DFT results

trigonal Hg$_{2}$CdSe$_{3}$ (P3m1, no. 156) / PET-OMAD-S (machine-learned potential) / cell volume (Z = 1): 171.5 Å³
orthorhombic RuTi$_{2}$ (Cmcm, no. 63) / OFR2 / unit cell volume: 179.7 Å³ / number of atoms in the cell: 12 / volume per atom: 14.98 Å³
monoclinic Al$_{2}$Au$_{2}$EuK (Cm, no. 8) / DFT-PBE / unit cell volume (Z = 2): 291.7 Å³
rhombohedral Cd$_{2}$SSe (R3m, no. 160) / DFT-PBE / unit-cell volume (hexagonal axes): 334.9 Å³ / number of formula units Z: 3
HfNb2Ge (Cmcm) / PET-OMat-S (machine-learned potential) / unit-cell volume: 296.4 Å³ / number of formula units Z: 4
tetragonal Ta$_{3}$Te$_{2}$ (I4/mmm, no. 139) / rVV10 / volume of the conventional unit cell: 232.1 Å³ / number of atoms in the cell: 10
trigonal Mn$_{2}$MgO$_{8}$ (P$\bar{3}$m1, no. 164) / PET-OMat-S+D3(BJ) (machine-learned potential) / cell volume: 155.0 Å³ / number of formula units Z: 1 / volume per atom: 14.09 Å³
Ga2Al2NAs3 (P3m1) / DFT-r2SCAN / cell volume: 155.1 Å³ / number of atoms in the cell: 8 / volume per atom: 19.39 Å³
Ni3Pd2Cu (P4/mmm) / DFT-r2SCAN / unit cell volume: 73.50 Å³ / number of formula units Z: 1
tetragonal Cu$_{5}$Ru (P4/mmm, no. 123) / DFT-PBEsol / unit cell volume (Z = 1): 70.38 Å³
Ta2Cr3Mn (R-3m) / DFT-HSE06 / unit cell volume (hexagonal axes): 238.6 Å³ / number of atoms in the cell: 18 / volume per atom: 13.25 Å³
cubic ZrC / DFT (LDA) / cell volume: 100.4 Å³ / number of atoms in the cell: 8 / volume per atom: 12.55 Å³